At the r2SCAN level, RuIrSn6 (No. 20) shows a net magnetic moment of 0.00 μB/formula unit.
At the LDA level, Fe4Co8In3Ga (Pm-3m) (remark: another spin order may be lower) shows a magnetic moment of 20.17 μB/formula unit.